SCAN0 predicts that alpha-CsPbBr$_3$ has a volume of the unit cell (Z = 1) of 205.4 Å³.
SevenNet-l3i5 (machine-learned potential) gives HfTi$_3$Sn$_2$ [No. 164] a volume of the unit cell of 232.2 Å³ and a number of formula units Z of 2.
PBEsol gives ordered Ca$_2$LaAl$_{0.5}$In$_{0.5}$O [No. 139] a volume of the unit cell of 463.9 Å³ and a number of atoms in the cell of 20.
PET-MAD-S 1.6 (machine-learned potential) predicts that Mg4Se3Te [Cm] has a volume of the unit cell of 449.6 Å³ and a number of atoms in the cell of 16.
PET-OMAD-S (machine-learned potential) gives BaSnO$_2$ [No. 99] a volume of the unit cell (4 atoms) of 71.73 Å³.
HISS predicts that ZrRuRhGa [F-43m] has a volume of the unit cell of 241.5 Å³ and a number of atoms in the cell of 16.
HSE06 gives Sc$_4$S$_5$Se [No. 12] a volume of the unit cell of 443.9 Å³, a number of formula units Z of 2 and a volume per atom of 22.19 Å³.
HSE06 predicts that ordered Mg$_{0.25}$Cd$_{0.75}$S [No. 160] has a volume of the unit cell (hexagonal axes, 24 atoms) of 594.8 Å³.
PBEsol gives Ti$_4$Ru$_5$Al [No. 123] a volume of the unit cell (10 atoms) of 139.3 Å³ and a volume per atom of 13.93 Å³.
r2SCAN gives W$_5$Mo$_{11}$ [No. 6] a volume of the unit cell of 251.5 Å³ and a number of formula units Z of 1.
r2SCAN gives orthorhombic perovskite LaGaO$_3$ a volume of the unit cell (Z = 4) of 236.4 Å³.
rigid-ion Morse (force field) gives GeSiO$_4$ [No. 9] a volume of the unit cell of 363.0 Å³, a number of formula units Z of 4 and a volume per atom of 15.12 Å³.
r²SCAN-L predicts that BaAuAs [No. 187] has a volume of the unit cell (3 atoms) of 83.48 Å³.
PET-OMat-S (machine-learned potential) predicts that RhCoPt2 [R-3m] has a volume of the unit cell (hexagonal axes, Z = 3) of 170.6 Å³.
PET-OMat-S (machine-learned potential) predicts that PbRuO$_3$ [No. 160] has a volume of the unit cell (hexagonal axes, Z = 3) of 192.3 Å³.
r2SCAN predicts that CrFePt₁₄ [P4/mmm, no. 123] has a volume of the unit cell (16 atoms) of 240.2 Å³ and a volume per atom of 15.01 Å³.